- trigonal YGaTeO6 (P-31c): r2SCAN meta-GGA heat capacity at 50 K and constant volume 20.7 J/(mol K), heat capacity at 100 K and constant volume 61.2 J/(mol K), heat capacity at 200 K and constant volume 126.9 J/(mol K), heat capacity at 298 K and constant volume 164.7 J/(mol K), heat capacity at 600 K and constant volume 206.1 J/(mol K), heat capacity at 1000 K and constant volume 216.9 J/(mol K)
- L12 Mn3Ge (Pm-3m): r2SCAN meta-GGA vibrational contribution to the entropy at 50 K 7.2 J/(mol K), vibrational contribution to the entropy at 100 K 33.6 J/(mol K), vibrational contribution to the entropy at 200 K 84.4 J/(mol K), vibrational contribution to the entropy at 298 K 120.4 J/(mol K), vibrational contribution to the entropy at 600 K 187.6 J/(mol K), vibrational contribution to the entropy at 1000 K 238.0 J/(mol K)
- hexagonal La7Ag3 (P63mc): r2SCAN meta-GGA hull distance 6 meV per atom, E_coh 3.77 eV/atom, N(EF) 0.79 per eV per atom, bare electronic specific heat coefficient γ 18.6 mJ/(mol K²), ρ_calc 6.54 g/cm3
- BaS3 (Aea2): r2SCAN+rVV10 heat capacity at 50 K and constant volume 36.4 J/(mol K), heat capacity at 100 K and constant volume 62.4 J/(mol K), heat capacity at 200 K and constant volume 83.2 J/(mol K), heat capacity at 298 K and constant volume 90.8 J/(mol K), heat capacity at 600 K and constant volume 97.2 J/(mol K), heat capacity at 1000 K and constant volume 98.8 J/(mol K)
- cubic ordered InAs0.875P0.125 (F-43m): r2SCAN+rVV10, harmonic upper limit of the phonon spectrum calculated with vdW-corrected r²SCAN 311 cm-1, vibrational entropy at 298 K (dispersion-corrected r2SCAN) 75.2 J/(mol K), largest imaginary phonon frequency from dispersion-corrected r2SCAN (given as negative, 0 if none) 0 cm-1, r2SCAN rms vibrational amplitude of In per Cartesian direction at 0 K 0.0419 Å, average force constant of the In atoms from the r2SCAN meta-GGA 132 N/m, 1D u_rms(In) at 298 K (r2SCAN+rVV10) 0.1129 Å
- Mo2RhAl (Pmmm): PBEsol+DMFT Sommerfeld parameter γ 7.008 mJ/(mol K²)
- glassy As45Te29Se26: r2SCAN+rVV10 (remark: a learned potential made the glass) vibrational entropy S_vib at 300 K 5.32 k_B per atom, vibrational zero-point energy 23.5 meV per atom
- rhombohedral MgAl2B6 (R-3m): PET-OMAD-S (machine-learned potential) mean coefficient of linear thermal expansion at T = 300 K 11.63 ×10⁻⁶ K⁻¹, mean Gruneisen parameter ⟨γ⟩ (300 K) 1.802, isobaric heat capacity Cp at T = 300 K 144.81 J/(mol K), third-law entropy at 298.15 K 102.51 J/(mol K)
- C15 yttrium dialuminide (YAl2): r2SCAN, harmonic ω_upper/ω_lower of the lowest phonon gap (r2SCAN, 1 if none) 1.07, r2SCAN ZPE 38.9 meV per atom, r2SCAN vibrational entropy at 298 K 82.2 J/(mol K)
- rhombohedral AgIn4SbSe8 (R3m): r2SCAN+rVV10 vibrational contribution to the entropy at 50 K 105 J/(mol K), vibrational contribution to the entropy at 100 K 252 J/(mol K), vibrational contribution to the entropy at 200 K 461 J/(mol K), vibrational contribution to the entropy at 298 K 592 J/(mol K), vibrational contribution to the entropy at 600 K 832 J/(mol K), vibrational contribution to the entropy at 1000 K 1009 J/(mol K)
- rhombohedral Zr6Fe7 (R-3m): PBEsol+DMFT Sommerfeld parameter γ 106.83 mJ/(mol K²)
- rhombohedral PtNi3Se6 (R3): PBEsol+DMFT Sommerfeld parameter γ 11.85 mJ/(mol K²)
- orthorhombic Mo2C (dimolybdenum carbide) (Pbcn): r2SCAN+DMFT at 600 K with a fixed double counting, paramagnetic paramagnetic DMFT band gap 0.0 eV, DMFT quasiparticle mass enhancement m*/mb 1.11, DMFT Sommerfeld coefficient per mole of formula units 3.9 mJ/(mol K²), largest equal-time local moment along one axis in DMFT 1.74 μB, largest long-lived local moment of the paramagnet along a single axis from dynamical mean-field theory 0.10 μB; vs experiment: band gap 0 eV (alpha-Mo2C, orthorhombic, a metal, no gap), Sommerfeld coefficient 3.41 mJ/(mol K²) for MoC0.5 (α-Mo2C, orthorhombic, carbon ordered, low-temperature heat capacity)
- hexagonal CsMgCl3 (cesium magnesium trichloride) (P63/mmc): r2SCAN+rVV10 vibrational contribution to the entropy at 50 K 30.5 J/(mol K), vibrational contribution to the entropy at 100 K 75.0 J/(mol K), vibrational contribution to the entropy at 200 K 142.5 J/(mol K), vibrational contribution to the entropy at 298 K 188.0 J/(mol K), vibrational contribution to the entropy at 600 K 272.5 J/(mol K), vibrational contribution to the entropy at 1000 K 335.5 J/(mol K)
- V2TaGe6 (C222): PBEsol+DMFT Sommerfeld parameter γ 18.414 mJ/(mol K²)
- hexagonal TiNiAs (P-62m): r2SCAN meta-GGA hull distance 22 meV per atom, E_coh 4.87 eV/atom, N(EF) 0.17 per eV per atom, bare electronic specific heat coefficient γ 1.20 mJ/(mol K²), ρ_calc 7.33 g/cm3
- orthorhombic ScFe6Al6 (Immm): r2SCAN meta-GGA hull distance 0.0 meV per atom, E_coh 4.46 eV/atom, N(EF) 0.43 per eV per atom, bare electronic specific heat coefficient γ 13.3 mJ/(mol K²), ρ_calc 5.04 g/cm3
- orthorhombic yttrium molybdate (Y2Mo3O12) (Pbcn): r2SCAN meta-GGA vibrational contribution to the entropy at 50 K 60 J/(mol K), vibrational contribution to the entropy at 100 K 148 J/(mol K), vibrational contribution to the entropy at 200 K 303 J/(mol K), vibrational contribution to the entropy at 298 K 420 J/(mol K), vibrational contribution to the entropy at 600 K 668 J/(mol K), vibrational contribution to the entropy at 1000 K 872 J/(mol K)
- orthorhombic Hf3Rh2PdGaAl2 (Amm2): r2SCAN meta-GGA hull distance 7 meV per atom, E_coh 5.77 eV/atom, N(EF) 0.45 per eV per atom, bare electronic specific heat coefficient γ 9.54 mJ/(mol K²), ρ_calc 10.64 g/cm3, formation energy with SOC -0.871 eV/atom
- LaFe6Sn6 (P6/mmm): r2SCAN meta-GGA hull distance 125 meV per atom, E_coh 4.01 eV/atom, N(EF) 0.51 per eV per atom, bare electronic specific heat coefficient γ 15.6 mJ/(mol K²), ρ_calc 8.29 g/cm3, formation energy with SOC -0.046 eV/atom
- Mn2Ga2Se5 (P-3m1): r2SCAN+rVV10 vibrational contribution to the entropy at 50 K 47.7 J/(mol K), vibrational contribution to the entropy at 100 K 128.7 J/(mol K), vibrational contribution to the entropy at 200 K 254.7 J/(mol K), vibrational contribution to the entropy at 298 K 338.4 J/(mol K), vibrational contribution to the entropy at 600 K 490.5 J/(mol K), vibrational contribution to the entropy at 1000 K 604.8 J/(mol K)
- HfNbMo (I4mm): r2SCAN meta-GGA hull distance 47 meV per atom, E_coh 6.19 eV/atom, N(EF) 1.26 per eV per atom, bare electronic specific heat coefficient γ 8.88 mJ/(mol K²), ρ_calc 11.09 g/cm3, formation energy with SOC -0.055 eV/atom
- trigonal BaPt2O6 (P-31m): r2SCAN meta-GGA vibrational contribution to the entropy at 50 K 24.3 J/(mol K), vibrational contribution to the entropy at 100 K 63.9 J/(mol K), vibrational contribution to the entropy at 200 K 136.8 J/(mol K), vibrational contribution to the entropy at 298 K 198.9 J/(mol K), vibrational contribution to the entropy at 600 K 333.0 J/(mol K), vibrational contribution to the entropy at 1000 K 442.8 J/(mol K)
- cubic LaAg4Zn (F-43m): r2SCAN meta-GGA hull distance 81 meV per atom, E_coh 2.96 eV/atom, N(EF) 0.51 per eV per atom, bare electronic specific heat coefficient γ 7.20 mJ/(mol K²), ρ_calc 8.61 g/cm3